Computed values

According to HSE06, a (10-10)-oriented Zr3Co2PtAl3 surface [P-62m, #189] (thickness t = 6.0 Å) has a theoretical bandgap of 0.00 eV.